Within r²SCAN, cubic Ti<sub>2</sub>MoNi (Fm-3m) is found to have a unit cell volume (16 atoms) of 230.6 Å³.

Within PBEsol, tetragonal La<sub>2</sub>TiGaO<sub>6</sub> (P4/mmm) is found to have a conventional cell volume of 117.7 Å³, a number of atoms in the cell of 10 and a volume per atom of 11.77 Å³.

hexagonal ZrTe<sub>2</sub> (P6<sub>3</sub>/mmc) was studied in r²SCAN+D3(BJ), where its unit cell volume equals 188.1 Å³ and its number of formula units Z equals 2.

Within PBEsol, orthorhombic Fe<sub>5</sub>Co<sub>2</sub>Pd<sub>2</sub>Ni (Amm2) is found to have a unit cell volume (Z = 2) of 238.3 Å³.

PdCu6Al7 (P2/m) was studied in r²SCAN+rVV10, where its unit cell volume (Z = 1) equals 181.8 Å³ and its volume per atom equals 12.99 Å³.

Within GFN1-xTB (tight binding), cubic IrPd<sub>7</sub> (Fm-3m) is found to have a cell volume V of 500.3 Å³ and a number of formula units Z of 4.

Zr2CuSi2PSe (P4/nmm) was studied in r²SCAN+rVV10, where its volume of the conventional unit cell (14 atoms) equals 231.7 Å³.

Within r²SCAN, SrCaZn2Ge2 (P-3m1) is found to have a unit-cell volume of 137.9 Å³, a number of atoms in the cell of 6 and a volume per atom of 22.98 Å³.

Within PBE, orthorhombic BaGe (Cmcm) is found to have a cell volume V (8 atoms) of 271.6 Å³.

Within PBE, SbO2 (P42/mnm) is found to have a cell volume of 87.10 Å³ and a number of atoms in the cell of 6.

Within PBE, rhombohedral Li<sub>3</sub>SI (R3) is found to have a conventional cell volume (hexagonal axes) of 318.7 Å³ and a number of formula units Z of 3.

Within PBEsol, Rb2ZrClI3Br2 (Cm) is found to have a unit cell volume (Z = 2) of 668.5 Å³ and a volume per atom of 37.14 Å³.

tetragonal AgAl<sub>3</sub>Sb<sub>2</sub>Te<sub>2</sub> (P-4m2) was studied in r²SCAN+rVV10, where its unit cell volume equals 238.1 Å³ and its number of atoms in the cell equals 8.

tetragonal LuPt<sub>2</sub>Ge<sub>2</sub> (I4/mmm) was studied in PET-OMat-S (machine-learned potential), where its cell volume V equals 186.5 Å³ and its number of atoms in the cell equals 10.

Within MACE-MPA-0 (machine-learned potential), TaNb5N6 (C2/m) is found to have a unit cell volume of 261.8 Å³ and a number of formula units Z of 2.

Within r²SCAN+rVV10, Ni2SiO4 (Fd-3m) is found to have a unit cell volume (Z = 8) of 515.8 Å³.